| Compound | Symmetry | Theory | Bulk modulus K [GPa] |
|---|---|---|---|
| NiAgSe3 | C2/m | r²SCAN | 72 |
| Zn2Rh3 | P4/mmm | r²SCAN | 210 |
| Na3CoN6O12 | R-3 | r2SCAN+U | 34 |
| AuNi4Ti | F-43m | GGA-PBEsol | 216 |
| PtNb7 | I4/mmm | MACE-MPA-0 (machine-learned potential) | 216 |
| TaHfP | Pnma | r²SCAN | 196 |
| C2H6BiN9OS | P-1 | r2SCAN+rVV10 | 24 |
| Zn2LiRbO3 | P42/mnm | r²SCAN | 82 |
| Ru3Ir3Nb2 | P-3m1 | r²SCAN | 310 |
| Rh5Mg3 | Cmmm | r²SCAN | 153 |
| Ga3Pt4Ca2As | P-4m2 | r²SCAN | 119 |
| Pt3PdCa2 | R-3m | r²SCAN | 137 |